Simulation summary

compound; symmetry; theory; result
CaCoF4; I41/a; r2SCAN+rVV10; "unit cell volume 294.9 Å³; number of formula units Z 4"
HgTe; F-43m; LDA; volume of the conventional unit cell (8 atoms) 271.6 Å³